Compound, Symmetry, System, Method, Remark, Result, experiment
orthorhombic InSe2O5F, C2221, -, DFT (r2SCAN), -, occupation n_2p per O atom 4.8; barycentre of the filled part of the O 2p band referenced to the valence band edge Ev -2.53 eV; occupation n_2p per F atom 5.6; barycentre of the filled part of the F 2p band referenced to the valence band edge Ev -3.16 eV, -
orthorhombic UMoO5, Pcca, -, r2SCAN+U, -, average U vibrational frequency ωav 147 1/cm; average Mo vibrational frequency ωav 271 1/cm; average O vibrational frequency ωav 396 1/cm, -
VCr2Mn, Immm, -, DFT (r2SCAN), -, wavelength of the dip in reflectivity 500 nm; reflectivity at the bottom of the spectral dip 52 %, -
orthorhombic Ba3LaTe4, Cmmm, -, r2SCAN+rVV10, -, bulk modulus 38 GPa, -
monoclinic Ce(SeO3)2, P21/c, -, DFT (r2SCAN), -, zz component of the Ce electric-field-gradient tensor in its principal axis system 7.55 ×10²¹ V/m²; EFG asymmetry (Ce) 0.58, -
AgRhF4, C2/c, -, DFT (r2SCAN), without LO-TO splitting, highest optical phonon frequency at Γ 553 1/cm, -
Ti3Rh, Immm, -, DFT (r2SCAN), -, single-crystal elastic constant C11 221 GPa; single-crystal elastic constant C12 109 GPa; single-crystal elastic constant C13 112 GPa; single-crystal elastic constant C22 247 GPa; single-crystal elastic constant C23 108 GPa; single-crystal elastic constant C33 249 GPa, -
In6GaAlAs8, R3m, -, DFT (LDA), -, calculated band gap 0.00 eV, -
triclinic BaBi6O4(PO4)4, P-1, -, DFT (r2SCAN), -, electron m* at 18° relative to the a–b plane normal 0.65 m_0; electron effective mass me* at 20° to [110] 2.5 m_0; electron effective mass me* at 20° to [1−10] 6.3 m_0, -
C12H17NO4S, P21, -, r2SCAN+rVV10, -, formation energy from the elements -0.26 eV per atom, -
orthorhombic Sr2CuIn3, Fmmm, -, DFT (r2SCAN), -, hyperbolic spectral bandwidth Δ(ħω) 0.00 eV; average interband contribution to Im(ε) in the 800–2500 nm range 26, -
orthorhombic BaSr2, Immm, -, DFT (r2SCAN), -, bulk modulus 10 GPa, -
rhombohedral RhPt2Cu, R-3m, -, DFT (r2SCAN), -, average rhodium spin moment with its induced spin polarisation included 0.97 μB, -
rhombohedral Ca3PdZn8, R-3m, -, DFT (r2SCAN), -, average QTAIM atomic volume of Ca 14.1 Å3; average QTAIM atomic volume of Pd 24.5 Å3; average QTAIM atomic volume of Zn 18.8 Å3, -
Li3Cd2IrO6, C2/m, -, hybrid DFT (HSE06), -, calculated smallest direct gap 0.77 eV, -
beta-Mg2Si, -, -1.5% biaxial strain in the (110) plane, PET-OMAD-S (machine-learned potential), -, lowest ω_opt(Γ) (< 0 if imaginary) 258.4 1/cm, -
tetragonal BaSiN2, I-42d, +1.6% biaxial strain in the (110) plane, SOGGA11, -, lowest ω_opt(Γ) (< 0 if imaginary) 72.33 1/cm; mean clamped-ion dielectric constant 5.953; directionally averaged long-wavelength refractive index 2.440, -
tetragonal Ag2BeSnS4, I-4, "Be-site Li, in the growth that favours it most", r2SCAN with HSE06 band edges, -, formation energy for EF in the middle of the band gap 0.28 eV, -
Ce3CuSiS7, P63, -, DFT (r2SCAN), -, E_hull 0.0 meV per atom; cohesive energy (E_coh) 5.26 eV per atom; density ρ 4.61 g/cc, "density = 4.69 g/cm³ (hexagonal, single crystal, X-ray density from lattice parameters)"
cubic CaTh31, Pm-3m, -, DFT (PBEsol), -, average volume per atom 30.4 Å^3/atom, -
Cu2In, Cmcm, "+1.5% biaxial strain in the (001) plane, other dimensions held", CHGNet 0.3.0 (machine-learned potential), -, lowest ω_opt(Γ) (< 0 if imaginary) 46.19 1/cm, -
Ca2NbN3, C2/c, "(11-1) surface, ending in half a plane of Ca2N2 over CaNb, from the bulk band edges", hybrid DFT (HSE06), -, conduction band minimum below the vacuum level 1.37 eV, -
orthorhombic ScCoSi, Pnma, "double counting: fixed, bands: pbesol, kelvin: 600", PBEsol+DMFT at 600 K with a fixed double counting, -, "spectral weight on magnetic ions normalised to the total at the poorer edge of the DMFT energy gap, assigned 0 if there is no gap or a broad band sets it 0.00 %", -
orthorhombic Ag3Au2Zn2, Immm, -, DFT (r2SCAN), -, lightness in the CIE L*a*b* color space 91; CIELAB a* -5; color parameter b* 12; CIELAB chroma C* 13, -